First-principles data

According to r2SCAN meta-GGA, trigonal Sc2TeO6 (P321) has a work of adhesion Wad on Ag(001) (r2SCAN) of 1.01 J m-2, an interface energy γ_int with the (001) face of silver from r²SCAN of 1.48 J m-2 and a r2SCAN wetting ratio with Ag(001) of 0.51.